First-principles data

| formula | symmetry | functional | volume of the conventional unit cell [Å³] | number of formula units Z |
|---|---|---|---|---|
| BiPb2TaO6 | Fm-3m | PET-OMat-S (machine-learned potential) | 633.6 | 4 |